Simulation summary

| compound | symmetry | system | method | remark | result | experiment |
|---|---|---|---|---|---|---|
| trigonal SrIr2O6 | P-31m | [11-20]–[1-100] shear strain: +3.6% | r2SCAN meta-GGA | - | density of states within about 0.2 eV of the Fermi energy 0.509 states/eV per atom; near-E_F spin polarization 51.40 %; largest single-site spin moment (m_max) 0.488 μB | - |
| orthorhombic TeO3(001) slab | Pnna | outermost layer half a layer of O, subsurface Te, from the bulk band edges | r2SCAN meta-GGA | - | E_vac − E_CBM 7.9 eV | - |
| orthorhombic SrAg2GeS4 | I222 | - | r2SCAN meta-GGA | - | electron Fröhlich parameter α_e 1.15; conduction-band polaron binding energy 27 meV; electron polaron effective mass 0.33 m_e; Fröhlich coupling constant α for holes 1.49; hole polaron binding energy 35 meV; polaron mass for holes 0.59 m_e | - |
| C-type Y2O3 | - | sodium-for-yttrium substitution (Na_Y), Wyck. 8a, frac. coords. 0 0 0 | HSE06 hybrid DFT | - | zero-phonon line energy E_ZPL for capture of an electron by the defect with charge -1 4.53 eV; relaxation energy for electron capture in charge state -1 1.30 eV; avg. phonon energy (e⁻ capture at q = -1) 47 meV; Huang–Rhys factor S (lower bound, electron capture, q = -1) 27.4; classical activation energy for non-radiative electron capture by a centre of charge -1 2.01 eV; peak photon energy emitted if electron capture by the -1 charge state is radiative 3.23 eV | - |
| monoclinic Gd4B4O11F2 | C2/c | temp. 300 K | r2SCAN meta-GGA | - | cubic anharmonicity of the forces at classical thermal amplitudes as a percentage of the harmonic term 12; Γ_4ph as a percentage of Γ_total for heat-carrying phonons 10; wave-like tunneling share of κ_L in percent 28 | - |
| BaAg2SnSe2S2 | C2 | electrons | r²SCAN+SOC | The undoped crystal's own electrons and holes change the coefficient by 10 μV/K or more up to 10¹⁸ per cm³ at 900 K, and the second set's often at heavier doping and lower temperature too. Those values hang on the gap, and on giving electrons and holes the same relaxation time. r2SCAN usually makes a gap too narrow. HSE06 gives these bands a gap of 1.14 eV | thermopower at 900 K for a doping level of 1e+18 cm⁻³ -293 uV/K; thermopower at 900 K for a doping level of 1e+19 cm⁻³ -304 uV/K; thermopower at 900 K for a doping level of 1e+20 cm⁻³ -145 uV/K; thermopower at 900 K for a doping level of 1e+21 cm⁻³ -73 uV/K | - |
| rhombohedral K3PO3S | R3c | - | r²SCAN+SOC | - | spin splitting of the valence band 0.00 meV; spin-orbit-induced spin splitting in the conduction band 0.00 meV | - |
| hexagonal YAgAl(11-20) slab | P-6m2 | slab thickness = 4.6 Å | DFT (PBEsol) | doubtful: the cells may differ in a second way, such as a distortion that only some of them made, so their differences needn't come from the stated change | E_vac − E_F 3.8 eV | - |
| Mg2Ta2VO8 | C2/c | at 300 K | r²SCAN+U | - | lattice contribution to the thermal conductivity along a within one grain of size 100 nm 2.7 W/mK; lattice thermal conductivity κ_L of an individual 100 nm crystallite along the b axis 3.8 W/mK; c-axis lattice thermal conductivity of a single 100 nm grain 4.6 W/mK | - |
| hexagonal Zr3NiIrCuAl3 | P-6 | - | r2SCAN meta-GGA | - | Im ε_inter at ħω = 3 eV 15; Im ε_inter at ħω = 5 eV 10 | - |
| orthorhombic Ti3Ta3Si4 | Amm2 | - | r2SCAN meta-GGA | - | density of states at the Fermi level with spin-orbit coupling 0.31 per eV per atom; cohesive energy E_c including the spin-orbit interaction 6.28 eV/atom | - |
| monoclinic PdAuF6 | P2_1/c | - | r2SCAN meta-GGA | - | maximum local spin magnetic moment μ_spin within a sphere 0.52 μB; mean spin-splitting energy over the uppermost 1 eV of the occupied bands 0.012 eV; average spin splitting within 1 eV above the conduction band minimum 0.027 eV; min E(other magnetic orders) − min E(altermagnetic orders) 0.5 meV per magnetic atom | - |
| trigonal Li2Pt(IO3)6 | P3 | sulfur-for-oxygen substitution (S_O), 3d position, fractional coordinates 0.53, 0.39, 0.32 | r²SCAN with HSE06 band edges | further charges may be stable | (2+/0) CTL above the VBM 1.66 eV; (2+/0) CTL below the CBM 1.88 eV | - |
| monoclinic Lu(SeO3)F | P2_1/m | oxygen self-interstitial (O_i), in the growth limit that most favours this defect | r²SCAN with HSE06 band edges | - | defect formation energy at the valence band maximum (q = +2) 1.47 eV; defect formation energy at the valence band maximum (q = +1) 1.80 eV; defect formation energy at the valence band maximum (q = 0) 1.33 eV; defect formation energy at the valence band maximum (q = -1) 4.33 eV | - |
| 57R-SiC | R3m | - | r2SCAN meta-GGA | - | frequency of the most intense Raman mode 790 cm⁻¹; area percentage of the strongest Raman peak 33; differential Raman cross section per unit volume of the strongest line 49 ×10⁻⁹ per cm per sr; Raman efficiency (total) 150 ×10⁻⁹ per cm per sr; average electronic permittivity ε_el 6.61 | SiC (3C, F-43m): electronic permittivity = 6.38 (298 K) |
| monoclinic ZnBe2Te3 | Cc | - | HSEsol | - | magnetic moment per atom 0.0 μB per atom | - |